First-principles data

* cubic CdS(100) on top of BaB2Se6(001): r2SCAN+rVV10 with HSE06 band edges valence band offset of CdS with respect to BaB2Se6 0.380 eV, conduction band offset of CdS with respect to BaB2Se6 -0.100 eV
* Nd3Ni13B2 [P6/mmm]: r2SCAN meta-GGA shear elastic modulus 74.8 GPa, E 194 GPa, Poisson's ratio ν 0.30, density ρ 8.64 g/cm^3, bulk modulus (K) 160 GPa, Ranganathan–Ostoja-Starzewski anisotropy index 0.03; vs experimental value: density 8.41 g/cm³ (hexagonal)
* K3PuV2O8 [No. 164]: r2SCAN meta-GGA convex hull distance ΔE_hull 14 meV atom⁻¹, energy of cohesion 5.41 eV per atom, density ρ 4.19 g/cm^3, E_form (SOC) -2.692 eV per atom
* Sr3As2 [No. 62]: r2SCAN+rVV10 cell volume per atom 32 Å³ per atom
* Ta2Pt9Al [No. 123]: r2SCAN meta-GGA bare Drude plasma energy 2.39 eV, minimum principal-axis bare plasma energy ħω_p,min 1.77 eV, solar absorptance of an opaque sample 44 %, light transmittance τ_v of a 10 nm layer 13 %, spectral extent of optical hyperbolicity 0.00 eV, absorptive part ε_2 of the interband dielectric function averaged from 800 to 2500 nm 29
* Tl2HSeBr [P21/m]: GAM theoretical minimum direct band gap 1.661 eV
* CsLiGeF6 [No. 149]: PBEsol+D3 cell volume per atom 16 Å³ per atom
* 2H-WSe2 [No. 194], substitutional magnesium on the tungsten site (Mg(W)): r2SCAN+rVV10 with HSE06 band edges (remark: further charges may be stable) E_ZPL (hole capture, initial charge -2) 1.07 eV, reorganisation energy λ for hole capture by a centre of charge -2 0.04 eV, free-to-bound emission peak (radiative hole capture, initial q = -2) 1.03 eV, emission linewidth at 300 K for hole capture by the -2 charge state 0.10 eV
* C8H10N4O5 [No. 2]: r2SCAN+rVV10 ratio of bulk to shear moduli (K/G) 2.86, longitudinal wave speed c_L 4.22 km s⁻¹, shear sound velocity 2.06 km s⁻¹, Debye-averaged speed of sound 2.31 km s⁻¹, Debye temp. 331 K, minimal lattice thermal conductivity (k_min) 1.1 W/(m·K)
* NpS2Cl2 [No. 12]: r2SCAN+rVV10 energy per unit area required to peel a layer from the bulk 13.4 meV/Å^2, per-atom exfoliation energy 58 meV atom⁻¹, depth of the monolayer valence band maximum below the vacuum level 6.48 eV
* In on In2AsP(110): r2SCAN meta-GGA interfacial energy γ 0.403 J/m^2
* Sr2MgSbAs [Cmc21], electrons: r2SCAN+SOC Seebeck coefficient at 900 K and a carrier concentration of 1e+18 cm⁻³ -579 μV K⁻¹, Seebeck coefficient at 900 K and a carrier concentration of 1e+19 cm⁻³ -386 μV K⁻¹, Seebeck coefficient at 900 K and a carrier concentration of 1e+20 cm⁻³ -206 μV K⁻¹, Seebeck coefficient at 900 K and a carrier concentration of 1e+21 cm⁻³ -90 μV K⁻¹
* VPd2Pt4 [C2/m]: r2SCAN meta-GGA magnetization 0.12 T, spin polarization at E_F 41 %
* In3SnO6 [No. 148], temp. 600 K: r2SCAN meta-GGA 50% thermal conductivity accumulation frequency 48 cm^-1, 90% thermal conductivity accumulation frequency 136 cm^-1
* ordered Hg0.5Cd0.5S [No. 31], holes in the valence band: HSE06+SOC Seebeck coefficient at 900 K and a carrier concentration of 1e+18 cm⁻³ 706 μV K⁻¹, Seebeck coefficient at 900 K and a carrier concentration of 1e+19 cm⁻³ 510 μV K⁻¹, Seebeck coefficient at 900 K and a carrier concentration of 1e+20 cm⁻³ 317 μV K⁻¹, Seebeck coefficient at 900 K and a carrier concentration of 1e+21 cm⁻³ 143 μV K⁻¹
* Sr3PdIn2 [Pnma]: r2SCAN meta-GGA ρλ along the worst axis 64.5 ×10⁻¹⁶ Ω m²
* Mn2Ru(CN)6 [No. 162]: r2SCAN meta-GGA net magnetic moment μ 0.0 μ_B/atom
* BaMg3Al [No. 11]: r2SCAN meta-GGA average Bader charge of Ba 1.01 e, average Bader charge of Mg 0.71 e, average Bader charge of Al -3.13 e
* Na4SeO5 [No. 2]: r2SCAN meta-GGA convex hull distance ΔE_hull 0.0 meV atom⁻¹, energy of cohesion 3.59 eV per atom, density ρ 3.45 g/cm^3
* film of Cu(110) on Bi12SiO20(110): r2SCAN+rVV10 with HSE06 band edges (remark: this method failed a lab check: a barrier's change between two metals on one substrate) p-type Schottky barrier 2.22 eV
* Y4Co4InGa [No. 5], ferromagnetic: r2SCAN meta-GGA net magnetic moment μ 0.2 μ_B/atom
* LuScZnIn [I4/mmm], -3% biaxial strain in the (110) plane: HISS+SOC theoretical bandgap energy 0.0 eV
* CoBe3O [No. 115]: r2SCAN meta-GGA formation energy per atom -1.0 eV per atom
* AuCu3Al2 [No. 15], substitutional mercury on the gold site (Hg(Au)), 1 out of 8: r2SCAN meta-GGA unit-cell edge length a 5.286 angstrom, lattice parameter b 5.285 angstrom, c-axis length 11.88 angstrom, average distance from the dopant site to its 12 nearest neighbors 2.721 angstrom, relative variation of the volume per atom 0.560 %
* ZrTiSe4 [P2/m], Hf substituting for Zr, 1 in 4: PET-OMat-S (machine-learned potential) (remark: doubtful: it includes the strain energy of another functional's geometry) energy of substitution 0.0 eV
* TaTiCo3Cu [R3m]: r2SCAN meta-GGA cell volume per atom 12 Å³ per atom
* Hf3C2O [No. 12]: r2SCAN meta-GGA elastic tensor component C44 163 GPa, elastic tensor component C55 151 GPa, elastic tensor component C66 162 GPa, elastic tensor component C15 2.5 GPa, elastic tensor component C25 11.0 GPa, elastic tensor component C35 -11.7 GPa
* LaMoO4 [C2/c], (110) surface, ending in La over O: r2SCAN+U site-projected magnetic moment of the outermost Mo atoms 0.45 Bohr magnetons
* Y2MnV3Al4C2 [No. 69]: MACE-MPA-0 (machine-learned potential) (remark: not the ground state) lowest optical-branch frequency at the BZ center (negative for an imaginary mode) 51.61 cm^-1
* Y2Si2O7 [No. 2]: HSE06 hybrid DFT theoretical minimum direct band gap 6.70 eV
* AgPb2Br5 [No. 15], electrons in the conduction band: HSE06+SOC Seebeck coefficient at 600 K and a carrier concentration of 1e+18 cm⁻³ -697 μV K⁻¹, Seebeck coefficient at 600 K and a carrier concentration of 1e+19 cm⁻³ -498 μV K⁻¹, Seebeck coefficient at 600 K and a carrier concentration of 1e+20 cm⁻³ -300 μV K⁻¹, Seebeck coefficient at 600 K and a carrier concentration of 1e+21 cm⁻³ -104 μV K⁻¹
* ordered TiS1.25Te0.75 [No. 156]: rVV10 lowest optical-branch frequency at the BZ center (negative for an imaginary mode) 14.56 cm^-1